First-principles data

| formula | space group | system | theory | remark | result |
|---|---|---|---|---|---|
| lacunar spinel GaV4Se8 | #216 | - | DFT (r2SCAN) | - | Se 4p-band center vs. E_F (occupied states) -3.68 eV |
| Mg6GaGe2 | #71 | - | DFT (r2SCAN) | - | 4p orbital population per Ge atom (occupied states) 4.5; Ge 4p-band center vs. E_F (occupied states) -2.22 eV |
| Rb2Bi2(SeO3)3F2 | #8 | electron transport | r2SCAN with spin–orbit coupling | - | Seebeck coefficient S at T = 300 K and doping concentration 1e+18 cm⁻³ -494 μV/K; Seebeck coefficient S at T = 300 K and doping concentration 1e+19 cm⁻³ -301 μV/K; Seebeck coefficient S at T = 300 K and doping concentration 1e+20 cm⁻³ -142 μV/K; Seebeck coefficient S at T = 300 K and doping concentration 1e+21 cm⁻³ -58 μV/K |
| GdScO2 | #166 | under an applied pressure of 12 GPa | SCAN+rVV10 | - | volume 15.7 Å³ per atom |
| BaIr2BP | #107 | neutral V_P, simulation box of 25 atoms | hybrid DFT (HSE06) | - | DOS near E_F (about ±0.4 eV) 0.303 states/eV per atom |
| TaRu5Si4 | #123 | biaxially strained by -0.75% in the (110) plane | DFT (r2SCAN) | - | lowest ω_opt(Γ) (< 0 if imaginary) 26.63 cm⁻¹ |
| Cr9FeB6 | I4/m | - | DFT (r2SCAN) | - | electric field gradient V_zz at Fe 3.86 ×10²¹ V/m²; iron electric field gradient (EFG) asymmetry parameter 0.00 |
| LaY3Ru | #2 | - | DFT (r2SCAN) | - | hull distance 60 meV atom⁻¹; cohesive energy 4.69 eV/atom; density ρ 5.44 g/cm^3 |
| ordered Ga0.6Al0.4P0.6As0.4 | #160 | - | DFT (PBEsol) | without LO-TO splitting | highest Γ-point phonon frequency 445 cm⁻¹ |
| skutterudite cobalt triarsenide | #204 | free holes | HSE06 with spin–orbit coupling | - | maximum S²σ/τ at 300 K 1.3 ×10¹⁰ W/(m K² s); maximum S²σ/τ at 600 K 3.8 ×10¹⁰ W/(m K² s); maximum S²σ/τ at 900 K 7.0 ×10¹⁰ W/(m K² s) |
| Y6FeSi2S14 | #143 | - | r2SCAN and HSE06 | - | elastic tensor component C11 117 GPa; elastic tensor component C12 52.0 GPa; elastic tensor component C13 58.8 GPa; elastic tensor component C33 79.8 GPa; elastic tensor component C44 44.0 GPa; elastic tensor component C14 -1.4 GPa |
| BaNi2Si2 | #129 | - | DFT (r2SCAN) | - | ħω_p (intraband, unscreened) 4.68 eV; smallest principal Drude plasma energy ħω_p 2.25 eV; lowest plasmon energy 12.05 eV; localized surface plasmon resonance quality factor −ε_1/ε_2 at 633 nm 0.15; solar-weighted absorptance of an optically thick sample 44 %; visible transmittance T_vis at a film thickness of 10 nm 35 % |
| Bi4HgS7 | #8 | - | r2SCAN+rVV10 | - | average QTAIM atomic volume of Bi 22.7 Å3; average QTAIM atomic volume of Hg 21.7 Å3; average QTAIM atomic volume of S 27.3 Å3 |
| ordered Ba0.5Sr0.5PtGe3 | #38 | uniaxial strain ∥ [001]: -1.5% | r2SCAN+SOC | - | DOS near E_F (about ±0.2 eV) 0.310 states/eV per atom; strain energy 1.637 meV atom⁻¹; tension-positive uniaxial stress -1.678 GPa |
| Sc2Pd3Ga | #164 | - | DFT (r2SCAN) | - | 4p orbital population per Ga atom (occupied states) 2.5; Ga 4p-band center vs. E_F (occupied states) -3.08 eV |
| iron chromite (FeCr2O4) | #63 | - | DFT (r2SCAN) | - | cell parameter a 2.872 Å; unit-cell parameter b 9.428 Å; lattice parameter c 9.791 Å |
| Sr4SnBi | #123 | - | DFT (r2SCAN) | - | net spin moment 0.12 Bohr magnetons per atom |
| LaBiAl2O6 (01-15) | #146 | - | DFT (r2SCAN) | - | specific surface energy 1.39 J m-2 |
| ZrIr2 | Fd-3m | (110) surface, ending in half a plane of Ir over ZrIr | DFT (r2SCAN) | - | mean direction-averaged surface stress (tensile positive) 1.7 N/m |
| MnSi4P4 | #1 | - | DFT (r2SCAN) | has imaginary modes | softest phonon mode frequency (negative if unstable) -165 cm⁻¹; maximum phonon frequency 511 cm⁻¹ |
| Tl4Sc3PaTe8 | #166 | - | r2SCAN+rVV10 | - | 5f orbital population per Pa atom (occupied states) 1.9; Pa 5f-band center vs. E_F (occupied states) -0.91 eV; 5s orbital population per Te atom (occupied states) 1.7; Te 5s-band center vs. E_F (occupied states) -11.84 eV; 5p orbital population per Te atom (occupied states) 4.5; Te 5p-band center vs. E_F (occupied states) -3.35 eV |
| Rb3Ac2USe6 | C2/m | - | r2SCAN+rVV10 shifted to the HSE06 gap | - | theoretical absorption onset relative to the band gap 0.04 eV; photon energy hν at the 10 per micron onset of direct absorption 4.11 eV; α_dir(589 nm) 4.3 per μm; ideal solar cell efficiency for a 0.5 μm thick absorber with direct absorption only 28.8 % |
| Ti2Sn2S7Se | P3m1 | - | r2SCAN+D3(BJ) | doubtful: the gap is so narrow that the bands may be inverted | conduction-band effective mass 1.09 m₀ |
| CdGa4As4S | #160 | at 600 kelvin | DFT (r2SCAN) | - | phonon frequency below which 50% of the heat is carried for a grain size of 100 nm 77 cm⁻¹; phonon frequency below which 90% of the heat is carried for a grain size of 100 nm 143 cm⁻¹ |
| Ta13W3 | #38 | - | DFT (r2SCAN) | - | density ρ 17.17 g/cm^3; decomposition energy ΔE_d (compound minus competing phases) 22 meV atom⁻¹; cohesive energy 7.94 eV/atom; total DOS at the Fermi energy 1.05 per eV per atom |
| Ta4NiRh | I422 | - | DFT (r2SCAN) | - | optical absorption per unit volume of a small spherical particle in water between 400 and 700 nm 12 μm²/μm³; optical absorption per unit volume of a small spherical particle in water between 700 and 1350 nm 3.4 μm²/μm³ |
| La2PdPt3Si4 | #115 | - | DFT (r2SCAN) | - | La 5d projected DOS at the Fermi level (states/eV per La atom) 0.70; La 4f projected DOS at the Fermi level (states/eV per La atom) 0.089; Pd 4d projected DOS at the Fermi level (states/eV per Pd atom) 0.37; Pt 5d projected DOS at the Fermi level (states/eV per Pt atom) 0.28; Si 3p projected DOS at the Fermi level (states/eV per Si atom) 0.40 |
| non-crystalline 46ZnO·29GeO2·25SnO2 | - | - | r2SCAN+rVV10 | a learned potential made the glass; this method failed its lab check; its conductivities tend to be low | κ_AF at 600 K 0.846 W m-1 K-1 |
| potassium tetrachloroplatinate(II) (K2PtCl4) | #123 | - | r2SCAN+rVV10 | - | maximum phonon frequency 330 cm⁻¹; first moment of the normalized phonon density of states 155 cm⁻¹; equivalent Debye temperature for the first phonon frequency moment 297 K; largest phonon DOS gap 93 cm⁻¹; E_ZPE 28.8 meV atom⁻¹; specific heat c_v at 298 K 0.396 J g⁻¹ K⁻¹ |
| WSi2 on GaSb(110) | - | - | r2SCAN with HSE06 band edges | this method failed a lab check: a barrier's change between two contacts on one III–V crystal; this method failed a lab check: a barrier's change between two nitrides or other such compounds on Si or Ge | n-type SBH 0.264 eV; p-type SBH 0.273 eV |
| ZrSi(001)/AlN(11-20) junction, lattice match 2 | - | - | r2SCAN+rVV10 | - | shortest interatomic distance across the interface 1.87 Å; interface dipole (ID) -0.0277 eV |
| CH4FMgNa3O7P2 | P21/m | - | r2SCAN with spin–orbit coupling | - | spin splitting of the valence band 0.00 meV; valence-band spin-splitting strength α_v 0.00 eV Å; spin splitting of the conduction band 0.00 meV; linear spin-splitting coefficient of the conduction band 0.00 eV Å |